Calculated properties

Within HSE, PbB2Se4 (I422) is found to have a cell volume V of 312.3 Å³, a number of formula units Z of 2 and a volume per atom of 22.31 Å³. Within HSE, tetragonal BeHgGe₂As₄ (I4̄2m) is found to have a cell volume V of 356.3 Å³, a number of formula units Z of 2 and a volume per atom of 22.27 Å³. orthorhombic RuCo₂ (Immm) was studied in r²SCAN, where its cell volume V equals 67.19 Å³ and its number of atoms in the cell equals 6. tetragonal Al₃PAs₂ (I4̄m2) was studied in PET-OMAD-S (machine-learned potential), where its cell volume V equals 264.4 Å³, its number of atoms in the cell equals 12 and its volume per atom equals 22.04 Å³.